DFT results

* V2Ni in Fmmm, #69: DFT-r2SCAN states at the Fermi level 0.93 per eV per atom
* P63/mcm Ti5Si3(10-10) on R32 Ni3S2(21-31): r²SCAN+rVV10 work of separation 3.32 J/m², shortest distance across 2.21 Å, contact potential -1.39 eV